First-principles data

Crystal, Space group, Case, Functional, Result
MnPt₃O₈, R3̄m, at 300 K, r2SCAN+rVV10, v_median of heat carriers along the axis of smallest κ 1.1 km/s; τ_median of heat carriers along the axis of smallest κ 58 ps
YAcO₂Se, P4mm, at 300 K, DFT (r2SCAN), v_median of heat carriers along the axis of smallest κ 1.8 km/s; τ_median of heat carriers along the axis of smallest κ 66 ps
VBr₃, P1̄, at 600 K, r2SCAN+U+rVV10, median v_g of heat-carrying phonons along the κ_max direction 1.5 km/s; median lifetime of phonons carrying heat along the best-conducting direction 4.0 ps
MgCoP₄O₁₂, C2/c, at 300 K, r2SCAN+U, median speed of heat-carrying phonons 3.1 km/s
In₃AsSe₃, Pmn2₁, at 600 K, r2SCAN+rVV10, v_median of heat carriers along the axis of smallest κ 1.1 km/s; τ_median of heat carriers along the axis of smallest κ 9.5 ps
PtGeSeS2, C2/m, at 600 K, r2SCAN+rVV10, v_median of heat carriers along the axis of smallest κ 0.92 km/s; τ_median of heat carriers along the axis of smallest κ 28 ps
W₃MoSe₆S₂, P3m1, at 300 K, r2SCAN+rVV10, median v_g of heat-carrying phonons along the κ_max direction 2.3 km/s; median lifetime of phonons carrying heat along the best-conducting direction 58 ps
PrB2O4Cl, P-1, at 600 K, DFT (r2SCAN), median v_g of heat-carrying phonons along the κ_max direction 4.3 km/s; median lifetime of phonons carrying heat along the best-conducting direction 0.41 ps